Computed values

When Nb3Ta2Mo2 (R-3m) is calculated with vdW-DF3-opt1, the average volume per atom is 16.9 Å^3/atom.
When Ti2SnSe6 (P-31m) (at 1 GPa) is calculated with rev-vdW-DF2, the average volume per atom is 22.6 Å^3/atom.
When Pt7Sn (Fm-3m) is calculated with r2SCAN-L, the average volume per atom is 16.2 Å^3/atom.
When NbW2Pt2Al4 (C222) (at 4 GPa) is calculated with SG4, the average volume per atom is 15.1 Å^3/atom.